Computed values

Task: estimate the r2SCAN with HSE06 band edges result for Zr on La's site in LaCuOS (P4/nmm).
Answer: emission width at 300 K (hole capture at charge 0) 0.37 eV

Task: estimate the r2SCAN with HSE06 band edges result for a zinc vacancy in MgZn2Se3 (Cc) (site 4a at 0.0 0.25 0.5).
Answer: emission width at 300 K (electron capture at charge -1) 0.36 eV

Task: estimate the r2SCAN with HSE06 band edges result for nitrogen on the oxygen site in BaSrZn2O2Se2 (P3m1) (site 1c at 2/3 1/3 0.93).
Answer: emission width at 300 K (hole capture at charge -1) 0.41 eV

Task: estimate the r2SCAN+rVV10 with HSE06 band edges result for Nb on Zr's site in ZrS2 (R-3m).
Answer: emission width at 300 K (hole capture at charge 0) 0.31 eV

Task: estimate the r2SCAN with HSE06 band edges result for sulfur on the nitrogen site in Hf2N2S (Immm).
Answer: emission width at 300 K (hole capture at charge 0) 0.47 eV

Task: estimate the r2SCAN with HSE06 band edges result for carbon on the oxygen site in Ba4Ti3O10 (Fmm2) (site 8d at 0.24 0 0.27) (remark: further charges may be stable).
Answer: emission width at 300 K (hole capture at charge 0) 0.70 eV

Task: estimate the r2SCAN+rVV10 with HSE06 band edges result for P vacancy in Zn2Sn2As3P (C2) (remark: further charges may be stable).
Answer: emission width at 300 K (hole capture at charge -1) 0.20 eV

Task: estimate the r2SCAN+rVV10 with HSE06 band edges result for tin on the indium site in AgMg2InTe4 (I-42m).
Answer: emission width at 300 K (hole capture at charge 0) 0.28 eV

Task: estimate the r2SCAN with HSE06 band edges result for beryllium on the aluminum site in Al2Se3 (dialuminum triselenide) (Cc) (site 4a at 0.16 0.4 0.49) (remark: further charges may be stable).
Answer: emission width at 300 K (electron capture at charge 0) 0.37 eV

Task: estimate the HSE06 result for interstitial S in zinc-blende CdS (F-43m) (remark: further charges may be stable).
Answer: emission width at 300 K (electron capture at charge +1) 0.42 eV

Task: estimate the r2SCAN with HSE06 band edges result for a cadmium vacancy in Cd3ZnS4 (P-43m) (remark: further charges may be stable).
Answer: emission width at 300 K (electron capture at charge -1) 0.40 eV

Q: What does r2SCAN+rVV10 with HSE06 band edges give for Ni on Nb's site in Ag3NbS4 (P-43m) (remark: further charges may be stable)?
A: The emission width at 300 K (electron capture at charge 0) is 0.20 eV.